Simulation summary

- La2NCl3 in #72: r2SCAN shifted to the HSE06 gap refractive index at long wavelengths 2.02, electronic permittivity 4.10, refractive index at 589 nm 2.08, birefringence at long wavelengths 0.036, birefringence at 589 nm 0.042, Abbe number 26
- MgAgAs-type LuAuSn: r2SCAN shifted to the HSE06 gap refractive index at long wavelengths 4.20, electronic permittivity 17.6, refractive index at 589 nm 5.60, onset of direct absorption at 1 per μm 1.37 eV, computed onset above band gap 1.24 eV, onset of direct absorption at 10 per μm 1.62 eV